Calculated properties

Calculations on cubic Sc$_{6}$Zr$_{2}$C$_{6}$NH (space group Fm$\bar{3}$m, cubic) (spin-orbit: if heavy) with DFT-r2SCAN yield an ω$_{log}$ (r2SCAN, with any SOC correction) of 44.6 meV, a defect-free London length λ$_{L}$ calculated with r2SCAN, including the spin-orbit correction if any of 54 nm, a clean-limit coherence length (r2SCAN, with any SOC correction) of 122 nm, a relative spread of the superconducting gap over the Fermi surface (r2SCAN, with any SOC correction) of 62 % and a r2SCAN λ⟨ω²⟩ with spin-orbit correction where applied of 1222 meV².